Within GGA-PBEsol, MoInO4 (space group Cmmm) is found to have a magnetic moment of 1.00 μB/formula unit.

Mn1 Na2 Sn1 Te4 (space group P-4, tetragonal) was studied in HSE12, where its magnetic moment equals 0.00 μB/formula unit.

Within r²SCAN, RbNbO(SO4)2 (space group Pnma) is found to have a magnetic moment of 0.00 μB/formula unit.

Al2 Cd1 P4 Si1 (space group I-42m, tetragonal) was studied in r2SCAN+rVV10, where its magnetic moment equals 0.00 μB/formula unit.

Within r²SCAN, O8 P2 Pu1 Yb1 (space group C2, monoclinic) is found to have a magnetic moment of 4.00 μB/formula unit.

Within r²SCAN, CoVWN4 (space group I-4) is found to have a magnetic moment of 2.00 μB/formula unit.

Within r²SCAN, MnFe2CoB2 (space group Cmm2) (remark: another spin order may be lower) is found to have a magnetic moment of 8.68 μB/formula unit.

As6 O24 Sr1 Zr4 (space group R-3, rhombohedral) was studied in r²SCAN, where its magnetic moment equals 0.00 μB/formula unit.

Fe2 H1 K1 O12 Ti4 (space group C2/m, monoclinic) was studied in r2SCAN+U, where its magnetic moment equals 0.00 μB/formula unit.

F4 Fe1 Pb1 (space group I4/mcm, tetragonal) was studied in PBE+U (remark: another spin order may be lower), where its magnetic moment equals 4.00 μB/formula unit.

Within r²SCAN, Sc5 Si3 (space group P63/mcm, hexagonal) is found to have a magnetic moment of 0.00 μB/formula unit.

Co4 Ga2 In1 Mn1 (space group Pmmm, orthorhombic) was studied in GGA-PBEsol (remark: another spin order may be lower), where its magnetic moment equals 4.79 μB/formula unit.

Within PBE+U, Fe1 Ni1 O5 V1 (space group C2/c, monoclinic) is found to have a magnetic moment of 0.00 μB/formula unit.

Within r2SCAN+rVV10, P2 S6 Sn1 (space group R3, rhombohedral) is found to have a magnetic moment of 0.00 μB/formula unit.

Within DFT-LDA, Ba1 O8 P2 Zn2 (space group P321, trigonal) is found to have a magnetic moment of 0.00 μB/formula unit.

Ba4 Hg1 O1 (space group Cmcm, orthorhombic) was studied in rev-vdW-DF2, where its magnetic moment equals 0.00 μB/formula unit.

C1 S2 Sc1 Y2 (space group P63/mmc, hexagonal) was studied in r²SCAN (remark: the magnetic order is undecided), where its magnetic moment equals 0.56 μB/formula unit.

Within r²SCAN, Cd1 F12 Ge2 K2 (space group R3m, rhombohedral) is found to have a magnetic moment of 0.00 μB/formula unit.

Nb2 O8 V1 W1 (space group C2/m, monoclinic) was studied in revPBE (remark: not the ground state), where its magnetic moment equals 2.31 μB/formula unit.

B2 La1 Lu1 O6 (space group P21/m, monoclinic) was studied in r²SCAN, where its magnetic moment equals 0.00 μB/formula unit.

H1 I1 Na2 (space group P4/nmm, tetragonal) was studied in r2SCAN+rVV10, where its magnetic moment equals 0.00 μB/formula unit.

Within SCAN, Co1 Fe1 Ni1 Pt1 (space group Pmmm, orthorhombic) is found to have a magnetic moment of 6.01 μB/formula unit.

Al7 Os5 Zn1 (space group I4mm, tetragonal) was studied in r²SCAN, where its magnetic moment equals 0.00 μB/formula unit.

B6 Gd2 Rh9 (space group P6/mmm, hexagonal) was studied in PBE+U (remark: another spin order may be lower), where its magnetic moment equals 14.23 μB/formula unit.